C16H12N2O6Zn in P-1 | r2SCAN+rVV10 | energy above hull: 225 meV/atom | cohesive energy: 5.20 eV/atom | density: 1.74 g/cm³
C5H6N2O5 in P-1 | r2SCAN+rVV10 | elastic constant (C11): 33.4 GPa | elastic constant (C12): 20.8 GPa | elastic constant (C13): 25.0 GPa | elastic constant (C22): 34.3 GPa | elastic constant (C23): 22.4 GPa | elastic constant (C33): 58.7 GPa
Pt2Sc2Ba in I4/mmm | r²SCAN | interband ε2 (3 eV): 6.5 | interband ε2 (5 eV): 8.7
ScCu4 in I4/m | r²SCAN | states at the Fermi level: 0.30 per eV per atom
B(10-11) [R-3m]/SnSe2(0001) [P-3m1] interface | r2SCAN+rVV10 | shortest distance across: 2.02 Å
Pt3Si(10-1) [C2/m]/RbLaO2(10-14) [R-3m] interface | r2SCAN+rVV10 (remark: this method failed a lab check: work of separation) | work of separation: 1.64 J/m²
Sn2In2Mg in P4/mbm | r²SCAN | states at the Fermi level: 0.43 per eV per atom
amorphous SiNO (atomic ratio Si:N:O = 40:40:20), Te-for-Si substitution (Te(Si)) | HSE (remark: this method missed its lab check in oxides; a learned potential made the glass) | standard deviation over sites of the vertical level above valence band (charge +2 to +1): 1.31 eV | standard deviation over sites of the vertical level above valence band (charge -1 to 0): 0.89 eV